DFT results

Compound & Space group & Theory & Remark & Net moment [μB/formula unit] \\
\hline
BaCoN & P63/mmc & r2SCAN+rVV10 & - & 0.00 \\
AlP$_{15}$Tb$_{16}$ & Im$\bar{3}$m & DFT-PBEsol & 4f moments left out & 0.00 \\
Janus SSeSn & - & r2SCAN+rVV10 & - & 0.00 \\
N$_{32}$Sr$_{32}$V$_{7}$W & P1 & DFT-r2SCAN & - & 1.00 \\
Co$_{2}$Ge$_{3}$O$_{8}$ & C2/m & DFT-r2SCAN & other calculations of this phase find no net moment & 6.00 \\
B$_{2}$O$_{6}$S & Fdd2 & r2SCAN+rVV10 & - & 0.00 \\
ClIZr & C2/m & r2SCAN+rVV10 & - & 0.00 \\
C$_{4}$LiN$_{4}$Tl & P$\bar{4}$3m & DFT-HSE06 & - & 0.00 \\
K$_{3}$S$_{4}$Ta & Cmc2$_{1}$ & DFT-PBE & - & 0.00 \\
ScGaN2 & P63mc & DFT-r2SCAN & - & 0.00 \\
Bi$_{6}$LaN$_{8}$O$_{32}$Ru & Cm & r2SCAN+rVV10 & - & 0.00 \\
BiFe$_{4}$O$_{12}$Sr$_{3}$ & Pmm2 & r2SCAN+U & the magnetic order is undecided & 17.0 \\